Calculated properties

HSE06 hybrid DFT gives Hf₂Zr₂O (space group P3̄m1) a lowest optical phonon at the zone centre (negative if imaginary) of 67.33 cm⁻¹. r²SCAN+rVV10 shifted to the HSE06 gap gives Mg₂HgTe₃ (space group Cc) a calculated onset above band gap of 0.03 eV, an onset of direct absorption at 10 per μm of 2.66 eV, a direct absorption at 589 nm of 0.91 per μm and an efficiency of an ideal solar cell 0.5 μm thick by direct absorption of 19.9 %. HSE06 hybrid DFT predicts that SmCuSn (space group P6₃mc) has a undoped conductivity over relaxation time (300 K) of 82 ×10¹⁸ per Ω m s, a undoped conductivity over relaxation time (600 K) of 82 ×10¹⁸ per Ω m s and a undoped conductivity over relaxation time (900 K) of 83 ×10¹⁸ per Ω m s. r2SCAN meta-GGA predicts that AcCoSn₂ (space group Cmcm) has a nearest neighbours (Co–Sn) of 2.54 Å and a nearest neighbours (Ac–Sn) of 3.50 Å. PBEsol+DMFT gives Co₂Cu₂Ag₃Al (space group P4mm) a largest lasting moment of a d shell in the paramagnet of 1.600 μB and a largest instantaneous moment of a d shell of 1.836 μB. r2SCAN meta-GGA predicts that Fe₂Co₅ (space group R3̄m) has a log moment slope with log volume of 0.51 and a hydrostatic bulk modulus of 194 GPa. r2SCAN meta-GGA gives Y4NiZn3 (space group P4/mmm) an electrons per atom (filled shells, Y 4d) of 2.4, a band centre from the Fermi level (filled shells, Y 4d) of -1.82 eV, an electrons per atom (filled shells, Ni 3d) of 8.9, a band centre from the Fermi level (filled shells, Ni 3d) of -1.74 eV, an electrons per atom (filled shells, Zn 3d) of 9.9 and a band centre from the Fermi level (filled shells, Zn 3d) of -7.24 eV. r2SCAN meta-GGA gives Ru₂NbSn (space group I4/mmm) an electrons per atom (filled shells, Sn 5p) of 2.7 and a band centre from the Fermi level (filled shells, Sn 5p) of -4.49 eV. r2SCAN meta-GGA gives Sc₄NiZn₂Ga (space group R3̄m) an elastic constant (C11) of 164 GPa, an elastic constant (C12) of 62.8 GPa, an elastic constant (C13) of 45.9 GPa, an elastic constant (C33) of 179 GPa, an elastic constant (C44) of 46.6 GPa and an elastic constant (C14) of -17.5 GPa. HSE06 hybrid DFT gives ZnSiN₂ (space group I4̄2d) (-2% biaxial strain in the (110) plane) a volume of 10 Å³ per atom. r²SCAN+SOC predicts that holes in ReGaSi (space group P4/nmm) (remark: The undoped crystal's own electrons and holes change the coefficient by 10 μV/K or more up to 10¹⁸ per cm³ at 300 K, up to 10¹⁹ at 600 K and up to 10²⁰ at 900 K, and the second set's often at heavier doping and lower temperature too. Those values hang on the gap, and on giving electrons and holes the same relaxation time. HSE06 gives these bands a gap of 0.63 eV) has a highest power factor over relaxation time (300 K) of 6.6 ×10¹⁰ W/(m K² s), a highest power factor over relaxation time (600 K) of 18 ×10¹⁰ W/(m K² s) and a highest power factor over relaxation time (900 K) of 30 ×10¹⁰ W/(m K² s). r2SCAN meta-GGA predicts that CoPdNi2 (space group P4/mmm) has a lowest optical phonon at the zone centre (negative if imaginary) of 157.8 cm⁻¹. r2SCAN meta-GGA predicts that SrBeF₄ (space group P2₁/c) (at 300 K) has a lattice thermal conductivity (a) of 1.3 W/(m K), a lattice thermal conductivity (b) of 1.3 W/(m K) and a lattice thermal conductivity (c) of 1.3 W/(m K). r2SCAN meta-GGA gives Ti17Al12 (space group I-43m) a formation energy of -0.4 eV per atom. r2SCAN meta-GGA gives La₃RhGa₃Sn₂ (space group P6̄2m) a shear modulus of 33.1 GPa, a Young's modulus of 84.5 GPa, a Poisson ratio of 0.28, a density of 7.18 g/cm³, a hydrostatic bulk modulus of 61.7 GPa and a universal anisotropy index of 1.3. SevenNet-l3i5 (machine-learned potential) gives Ni₇Si (space group Fm3̄m) (-1.2% uniaxial strain along [111]) a volume of 11 Å³ per atom.